| formula | symmetry | method | elastic stiffness C11 [GPa] | elastic stiffness C12 [GPa] | elastic stiffness C13 [GPa] | elastic stiffness C33 [GPa] | elastic stiffness C44 [GPa] | elastic stiffness C66 [GPa] |
|---|---|---|---|---|---|---|---|---|
| Ru<sub>5</sub>Nb<sub>3</sub>B<sub>2</sub> | P4/mbm | DFT (r2SCAN) | 477 | 200 | 176 | 536 | 163 | 157 |